First-principles data

TlCeIn2I6 (R3) / r2SCAN+U / magnetic moment 0.10 Bohr magnetons per atom